First-principles data

r²SCAN gives Cs2BeTiO4 (F-43m) a high-frequency dielectric constant ε∞ (r2SCAN) of 3.54.

r²SCAN predicts that K2ZnSe2 (Ibam) has a high-frequency dielectric constant ε∞ (r2SCAN) of 3.98.